{"compound": "orthorhombic Ru2Sc2Ti", "space_group": "Cmmm", "method": "r²SCAN", "remark": "elastically unstable", "elastic constant (C44) [GPa]": -58.0, "elastic constant (C55) [GPa]": 35.2, "elastic constant (C66) [GPa]": 34.7}
{"compound": "triclinic P2S6V", "space_group": "P1", "method": "r²SCAN+rVV10", "elastic constant (C24) [GPa]": 0.1, "elastic constant (C25) [GPa]": -2.2, "elastic constant (C26) [GPa]": -0.4, "elastic constant (C34) [GPa]": 0.1, "elastic constant (C35) [GPa]": 0.5, "elastic constant (C36) [GPa]": -0.1}
{"compound": "HfFeCo4", "space_group": "F-43m", "method": "r²SCAN", "elastic constant (C11) [GPa]": 250, "elastic constant (C12) [GPa]": 160, "elastic constant (C44) [GPa]": 110}
{"compound": "tetragonal B2Fe2Hf", "space_group": "I4/mmm", "method": "r²SCAN", "elastic constant (C11) [GPa]": 358, "elastic constant (C12) [GPa]": 254, "elastic constant (C13) [GPa]": 98.5, "elastic constant (C33) [GPa]": 465, "elastic constant (C44) [GPa]": 169, "elastic constant (C66) [GPa]": 245}
{"compound": "monoclinic AgCrP2S6", "space_group": "P2/c", "method": "r²SCAN+rVV10", "elastic constant (C11) [GPa]": 31.2, "elastic constant (C12) [GPa]": 14.8, "elastic constant (C13) [GPa]": 13.0, "elastic constant (C22) [GPa]": 95.1, "elastic constant (C23) [GPa]": 31.6, "elastic constant (C33) [GPa]": 98.2}
{"compound": "rhombohedral BaNi3", "space_group": "R-3m", "method": "r²SCAN", "elastic constant (C11) [GPa]": 197, "elastic constant (C12) [GPa]": 64.0, "elastic constant (C13) [GPa]": 21.9, "elastic constant (C33) [GPa]": 130, "elastic constant (C44) [GPa]": 9.7, "elastic constant (C14) [GPa]": 3.8}
{"compound": "orthorhombic N2Nd4Te3", "space_group": "Pnma", "method": "r²SCAN+rVV10", "elastic constant (C11) [GPa]": 103, "elastic constant (C12) [GPa]": 27.4, "elastic constant (C13) [GPa]": 39.0, "elastic constant (C22) [GPa]": 103, "elastic constant (C23) [GPa]": 36.2, "elastic constant (C33) [GPa]": 101}
{"compound": "monoclinic Cu2Ge4Y3", "space_group": "C2/m", "method": "r²SCAN", "elastic constant (C11) [GPa]": 160, "elastic constant (C12) [GPa]": 60.0, "elastic constant (C13) [GPa]": 47.7, "elastic constant (C22) [GPa]": 184, "elastic constant (C23) [GPa]": 66.1, "elastic constant (C33) [GPa]": 179}